First-principles data

r²SCAN run on WIr3Ga2 [P4/mmm] finished: energy above the convex hull = 52 meV/atom, cohesive energy = 6.23 eV atom⁻¹, density of states at the Fermi energy = 0.34 per eV per atom, bare linear specific-heat coefficient γ_b = 4.86 mJ/(mol K²), mass density = 17.55 g/cm³, ΔE_f with SOC = -0.365 eV atom⁻¹
r²SCAN run on tetragonal lanthanum iridium tin antimonide LaIr₂SnSb [P4/nmm] finished: energy above the convex hull = 27 meV/atom, cohesive energy = 5.51 eV atom⁻¹, density of states at the Fermi energy = 0.38 per eV per atom, bare linear specific-heat coefficient γ_b = 4.45 mJ/(mol K²), mass density = 11.54 g/cm³, ΔE_f with SOC = -0.694 eV atom⁻¹
PBEsol+DMFT run on ScRh2Si [I4/mmm] finished: Sommerfeld constant = 2.756 mJ/(mol K²)
PBEsol+DMFT run on cubic Hf-Fe-Cu compound Hf₂FeCu (110) [Fm3̄m], t_film = 4.5 Å finished: Sommerfeld constant = 9.752 mJ/(mol K²)
r²SCAN run on cubic Nb-Pd-Au compound Nb₆PdAu [Pm3̄] finished: energy above the convex hull = 18 meV/atom, cohesive energy = 5.91 eV atom⁻¹, density of states at the Fermi energy = 1.39 per eV per atom, bare linear specific-heat coefficient γ_b = 26.24 mJ/(mol K²), mass density = 10.19 g/cm³, ΔE_f with SOC = -0.162 eV atom⁻¹
r²SCAN run on SrRh6GeSb3 [P-6m2] finished: energy above the convex hull = 1 meV/atom, cohesive energy = 4.80 eV atom⁻¹, density of states at the Fermi energy = 0.44 per eV per atom, bare linear specific-heat coefficient γ_b = 11.3 mJ/(mol K²), mass density = 9.76 g/cm³, ΔE_f with SOC = -0.615 eV atom⁻¹
PBEsol+DMFT run on TiIrSi [Pnma], -0.5% uniaxial strain along [001] finished: Sommerfeld constant = 6.738 mJ/(mol K²)
PBEsol+DMFT run on Nb3S [Pm-3n] finished: Sommerfeld constant = 5.676 mJ/(mol K²)